Calculated properties

[r²SCAN+rVV10] C₁₀H₈N₂OS₂ [No. 2]: ⟨V_Bader⟩(C) = 10.0 Å^3, ⟨V_Bader⟩(H) = 6.0 Å^3, ⟨V_Bader⟩(O) = 16.9 Å^3, ⟨V_Bader⟩(N) = 14.3 Å^3, ⟨V_Bader⟩(S) = 22.5 Å^3
[r2SCAN] Y3Ir2AuIn3 [P-62m]: ⟨V_Bader⟩(Y) = 15.3 Å^3, ⟨V_Bader⟩(Ir) = 29.3 Å^3, ⟨V_Bader⟩(Au) = 25.9 Å^3, ⟨V_Bader⟩(In) = 21.7 Å^3
[r2SCAN] Ag₈Si [No. 139]: ⟨V_Bader⟩(Ag) = 17.0 Å^3, ⟨V_Bader⟩(Si) = 16.9 Å^3
[r²SCAN+U] 2H-copper(I) chromite: ⟨V_Bader⟩(Cu) = 14.2 Å^3, ⟨V_Bader⟩(Cr) = 7.6 Å^3, ⟨V_Bader⟩(O) = 10.9 Å^3
[r2SCAN] NaGdRe4O16·4H2O [P-4n2]: ⟨V_Bader⟩(Na) = 8.7 Å^3, ⟨V_Bader⟩(Gd) = 14.2 Å^3, ⟨V_Bader⟩(Re) = 11.5 Å^3, ⟨V_Bader⟩(O) = 17.7 Å^3, ⟨V_Bader⟩(H) = 1.9 Å^3
[r2SCAN] AgAlO₆Si₂ [No. 15]: ⟨V_Bader⟩(Ag) = 19.6 Å^3, ⟨V_Bader⟩(Al) = 3.5 Å^3, ⟨V_Bader⟩(Si) = 2.8 Å^3, ⟨V_Bader⟩(O) = 17.0 Å^3
[r2SCAN] AgCuNNi₂ [No. 123]: ⟨V_Bader⟩(Ni) = 10.5 Å^3, ⟨V_Bader⟩(Cu) = 10.2 Å^3, ⟨V_Bader⟩(Ag) = 16.3 Å^3, ⟨V_Bader⟩(N) = 8.2 Å^3
[r²SCAN+rVV10] ScTe₈Ti₄ [No. 166]: ⟨V_Bader⟩(Sc) = 11.6 Å^3, ⟨V_Bader⟩(Ti) = 11.5 Å^3, ⟨V_Bader⟩(Te) = 37.2 Å^3
[r²SCAN+rVV10] TaClF8 [Pcca]: ⟨V_Bader⟩(Ta) = 8.7 Å^3, ⟨V_Bader⟩(Cl) = 13.7 Å^3, ⟨V_Bader⟩(F) = 15.1 Å^3
[r2SCAN] Cu2AsS4 [I-42m]: ⟨V_Bader⟩(Cu) = 13.2 Å^3, ⟨V_Bader⟩(As) = 14.7 Å^3, ⟨V_Bader⟩(S) = 24.7 Å^3
[r2SCAN] In₄LaNi [No. 63]: ⟨V_Bader⟩(La) = 24.0 Å^3, ⟨V_Bader⟩(Ni) = 16.6 Å^3, ⟨V_Bader⟩(In) = 24.3 Å^3
[r²SCAN+rVV10] BrCaPZn [No. 166]: ⟨V_Bader⟩(Ca) = 13.3 Å^3, ⟨V_Bader⟩(Zn) = 14.0 Å^3, ⟨V_Bader⟩(P) = 27.2 Å^3, ⟨V_Bader⟩(Br) = 38.8 Å^3